First-principles data

r2SCAN gives rhombohedral AlV₃Ta₂ (R3̄m) a colour CIELAB (L*) of 81, a colour CIELAB (a*) of 0.00, a colour CIELAB (b*) of 4 and a colour CIELAB (C*) of 4. r2SCAN predicts that the (210) facet of orthorhombic TiP₂ (Pnma) has an adsorption energy of whole N2 in r2SCAN of -0.62 eV. HSE06+SOC gives holes in orthorhombic AlNaP₂S₆ (Fdd2) a highest power factor over relaxation time (300 K) of 17 ×10¹⁰ W/(m K² s), a highest power factor over relaxation time (600 K) of 19 ×10¹⁰ W/(m K² s) and a highest power factor over relaxation time (900 K) of 18 ×10¹⁰ W/(m K² s). r2SCAN predicts that cubic CoFe₁₅ (Pm3̄m) has a site moments (Co) of 1.92 μB. PBEsol gives orthorhombic CuMgCsSe₂ (Cmme) a shear modulus (Hill average) of 11.33 GPa, a Young's modulus (Hill average) of 29.07 GPa, a Poisson's ratio (Hill average) of 0.283, a longitudinal speed of sound in a polycrystal of 2.872 km/s and a transverse speed of sound in a polycrystal of 1.580 km/s. r2SCAN gives tetragonal In₄YSr₃ (P4/mmm) a plasma frequency of 4.35 eV, a rms Fermi velocity of 6.42 ×10⁵ m/s, a resistivity times mean free path of 18.1 ×10⁻¹⁶ Ω m², a lowest plasma frequency of 3.67 eV, a highest plasma frequency of 4.66 eV and a resistivity times mean free path along best axis of 16.2 ×10⁻¹⁶ Ω m². r2SCAN gives MnCuAu2 (Pmmn) a resistivity times mean free path along worst axis of 10.7 ×10⁻¹⁶ Ω m² and a spin polarisation of current of 35 %. HSE06 predicts that fergusonite TaGdO₄ (C2/c) has a calculated least direct gap of 5.90 eV. HSE06 gives trigonal In₄NP₃ (P3m1) a volume of 23.0 Å³ per atom. r2SCAN+rVV10 gives monoclinic MnAs₄S₇ (C2/m) an elastic constant (C46) of 2.5 GPa. BEEF-vdW predicts that tetragonal FeYO₃ (P4mm) (remark: not the ground state) has a net magnetic moment of 0.95 μB per atom. r2SCAN gives monoclinic Ti₄CrS₈ (C2/m) an elastic constant (C44) of 62.1 GPa, an elastic constant (C55) of 41.4 GPa, an elastic constant (C66) of 42.6 GPa, an elastic constant (C15) of -0.4 GPa, an elastic constant (C25) of -8.2 GPa and an elastic constant (C35) of 5.1 GPa. HSE06 predicts that monoclinic MoUO₅ (C2/c) has a sizes of the largest moments within atomic spheres (Mo) of 0.97 μB and a sizes of the largest moments within atomic spheres (U) of 0.18 μB. r2SCAN+rVV10 gives C5H8LiNO4 (P1) a calculated least direct gap of 5.55 eV. r2SCAN gives tetragonal Zn₈Ir (I4/mmm) a volume of 13.8 Å³ per atom. r2SCAN predicts that orthorhombic CrInMnS₄ (Imma) has a volume of 20.2 Å³ per atom.